Calculated properties

Ba2VS4 [No. 139]
functional: DFT-PBEsol
unit-cell volume: 328.0 Å³
number of atoms in the cell: 14
volume per atom: 23.43 Å³